Computed values

LuMn2Si2 (space group I4/mmm) was studied in MVS (remark: other calculations of this phase find no net moment), where its net moment per formula unit equals 4.51 μB.

Within HSE06, YbFeGe (space group C2/m) (remark: other calculations of this phase find no net moment) is found to have a net moment per formula unit of 2.51 μB.

Within r²SCAN, TaVPt2Se8 (space group P-1) (remark: another spin order may be lower) is found to have a net moment per formula unit of 1.99 μB.

Within GGA-PBEsol, CoAl (space group Pmmn) is found to have a net moment per formula unit of 0.10 μB.

Fe2IrB (space group Cmcm) was studied in r²SCAN, where its net moment per formula unit equals 5.61 μB.

SrPdRuO6 (space group P312) was studied in r²SCAN, where its net moment per formula unit equals 2.00 μB.

SrCaF4 (space group R-3m) was studied in vdW-DF3-opt2, where its net moment per formula unit equals 0.00 μB.

Ba9H2F16 (space group I4/mmm) was studied in r²SCAN+rVV10, where its net moment per formula unit equals 0.00 μB.

Ti6FeIr (space group I4/mmm) was studied in r²SCAN, where its net moment per formula unit equals 0.00 μB.

Within r²SCAN, TiCoSb (space group Pnma) is found to have a net moment per formula unit of 0.00 μB.

Within r²SCAN+rVV10, Li2Ba2BeAs4 (space group Ibam) is found to have a net moment per formula unit of 0.00 μB.

Within r²SCAN, Zr2Ir2Zn (space group Immm) is found to have a net moment per formula unit of 0.00 μB.

Within r²SCAN, Ru4ZnSi3 (space group P4/mmm) is found to have a net moment per formula unit of 0.00 μB.

Within r²SCAN, MgBe2Ta6O11 (space group P-3m1) is found to have a net moment per formula unit of 0.00 μB.

Within r²SCAN, Sr2LaCu3O6 (space group Cmcm) (remark: the magnetic order is undecided) is found to have a net moment per formula unit of 2.00 μB.

CoTi (space group P-3m1) was studied in r²SCAN (remark: another spin order may be lower), where its net moment per formula unit equals 1.57 μB.

Gd3CdO (space group Pm-3m) was studied in r²SCAN, where its net moment per formula unit equals 0.00 μB.

Ba3(BO3)2 (space group R-3c) was studied in r²SCAN, where its net moment per formula unit equals 0.00 μB.

Fe3PtNi2 (space group P3m1) was studied in LAK (remark: another spin order may be lower), where its net moment per formula unit equals 10.64 μB.

MgCu2-type CeAl2 was studied in revTPSS, where its net moment per formula unit equals 0.97 μB.

Within r²SCAN, LaSc3Al4 (space group P4/mmm) is found to have a net moment per formula unit of 0.00 μB.

MoOsBe (space group Ima2) was studied in r²SCAN, where its net moment per formula unit equals 0.00 μB.

Y7B3 (space group Pmma) was studied in r²SCAN (remark: the magnetic order is undecided), where its net moment per formula unit equals 3.72 μB.

Mg15BeSnSi15As32 (space group P1) was studied in r²SCANh, where its net moment per formula unit equals 0.00 μB.